Computed values

Q: What does r2SCAN+rVV10 give for Au2O(SeO3)2 [Pba2, no. 32] (at 300 K)?
A: The frequency ω at which the normalized cumulative κL reaches 50% is 35 1/cm and the frequency ω at which the normalized cumulative κL reaches 90% is 134 1/cm.

Task: estimate the r2SCAN+U result for BaNiTeO6 [P312, no. 149] (at 600 K).
Answer: frequency ω at which the normalized cumulative κL reaches 50% 77 1/cm and frequency ω at which the normalized cumulative κL reaches 90% 251 1/cm

Q: What does DFT-r2SCAN give for Na8SnP4 [Fd-3m, no. 227] (at 300 K)?
A: The frequency ω at which the normalized cumulative κL reaches 50% is 30 1/cm and the frequency ω at which the normalized cumulative κL reaches 90% is 124 1/cm.

Q: What does r2SCAN+U give for CaSc2VO6 [P1, no. 1] (at 600 K)?
A: The frequency ω at which the normalized cumulative κL reaches 50% is 70 1/cm and the frequency ω at which the normalized cumulative κL reaches 90% is 214 1/cm.

Q: What does r2SCAN+rVV10 give for ScP2S6 [R3, no. 146] (at 600 K)?
A: The frequency ω at which the normalized cumulative κL reaches 50% is 41 1/cm and the frequency ω at which the normalized cumulative κL reaches 90% is 85 1/cm.

Task: estimate the r2SCAN+rVV10 result for In2SbP [I-42d, no. 122] (at 600 K).
Answer: frequency ω at which the normalized cumulative κL reaches 50% 29 1/cm and frequency ω at which the normalized cumulative κL reaches 90% 83 1/cm

Task: estimate the DFT-r2SCAN result for Na2LiAlP2 [Cmce, no. 64] (at 300 K).
Answer: frequency ω at which the normalized cumulative κL reaches 50% 70 1/cm and frequency ω at which the normalized cumulative κL reaches 90% 201 1/cm

Task: estimate the DFT-r2SCAN result for Mg3CdO4 [Pmn21] (at 300 K).
Answer: frequency ω at which the normalized cumulative κL reaches 50% 53 1/cm and frequency ω at which the normalized cumulative κL reaches 90% 256 1/cm

Task: estimate the DFT-r2SCAN result for La2SiO5 [C2/c, no. 15] (at 600 K).
Answer: frequency ω at which the normalized cumulative κL reaches 50% 52 1/cm and frequency ω at which the normalized cumulative κL reaches 90% 383 1/cm

Q: What does DFT-r2SCAN give for Ta2Ru3Sn2 [R3m, no. 160] (at 600 K)?
A: The frequency ω at which the normalized cumulative κL reaches 50% is 66 1/cm and the frequency ω at which the normalized cumulative κL reaches 90% is 154 1/cm.

Q: What does DFT-r2SCAN give for AgSn4(PO4)6 [P-1, no. 2] (at 300 K)?
A: The frequency ω at which the normalized cumulative κL reaches 50% is 51 1/cm.

Q: What does DFT-r2SCAN give for CaSc2S4 [Pnma, no. 62] (at 300 K)?
A: The frequency ω at which the normalized cumulative κL reaches 50% is 74 1/cm and the frequency ω at which the normalized cumulative κL reaches 90% is 207 1/cm.

Task: estimate the DFT-r2SCAN result for Sr2PdHfO6 [P21/c, no. 14] (at 600 K).
Answer: frequency ω at which the normalized cumulative κL reaches 50% 64 1/cm and frequency ω at which the normalized cumulative κL reaches 90% 355 1/cm

Q: What does r2SCAN+rVV10 give for stannite Cu2HgSiTe4 [I-42m] (at 300 K)?
A: The frequency ω at which the normalized cumulative κL reaches 50% is 21 1/cm and the frequency ω at which the normalized cumulative κL reaches 90% is 78 1/cm.

Q: What does DFT-r2SCAN give for Sc3InS6 [R3, no. 146] (at 600 K)?
A: The frequency ω at which the normalized cumulative κL reaches 50% is 46 1/cm and the frequency ω at which the normalized cumulative κL reaches 90% is 165 1/cm.

Task: estimate the DFT-r2SCAN result for Li2CdGeS4 [Pmn21, no. 31] (at 300 K).
Answer: frequency ω at which the normalized cumulative κL reaches 50% 33 1/cm and frequency ω at which the normalized cumulative κL reaches 90% 100 1/cm

Q: What does DFT-r2SCAN give for rutile GeO2 [P42/mnm, no. 136] (at 300 K)?
A: The frequency ω at which the normalized cumulative κL reaches 50% is 132 1/cm and the frequency ω at which the normalized cumulative κL reaches 90% is 318 1/cm.

Q: What does DFT-r2SCAN give for wadsleyite-type Zn2SiO4 (at 300 K)?
A: The frequency ω at which the normalized cumulative κL reaches 50% is 65 1/cm and the frequency ω at which the normalized cumulative κL reaches 90% is 204 1/cm.

Task: estimate the r2SCAN+U result for MnSe2O5 [Pbcn, no. 60] (at 300 K).
Answer: frequency ω at which the normalized cumulative κL reaches 50% 42 1/cm and frequency ω at which the normalized cumulative κL reaches 90% 159 1/cm

Task: estimate the r2SCAN+rVV10 result for Rb3AsSe4 [Pnma, no. 62] (at 300 K).
Answer: frequency ω at which the normalized cumulative κL reaches 50% 20 1/cm and frequency ω at which the normalized cumulative κL reaches 90% 60 1/cm

Q: What does DFT-r2SCAN give for Sr3YRhO6 [R-3c] (at 300 K)?
A: The frequency ω at which the normalized cumulative κL reaches 50% is 78 1/cm and the frequency ω at which the normalized cumulative κL reaches 90% is 201 1/cm.

Q: What does DFT-r2SCAN give for Ba2WMoO8 [I-4, no. 82] (at 600 K)?
A: The frequency ω at which the normalized cumulative κL reaches 50% is 44 1/cm and the frequency ω at which the normalized cumulative κL reaches 90% is 184 1/cm.

Task: estimate the DFT-r2SCAN result for Pr3WO6Cl3 [P63/m, no. 176] (at 300 K).
Answer: frequency ω at which the normalized cumulative κL reaches 50% 52 1/cm and frequency ω at which the normalized cumulative κL reaches 90% 215 1/cm

Q: What does DFT-r2SCAN give for stannite Cu2CoSiS4 (at 300 K)?
A: The frequency ω at which the normalized cumulative κL reaches 50% is 44 1/cm and the frequency ω at which the normalized cumulative κL reaches 90% is 80 1/cm.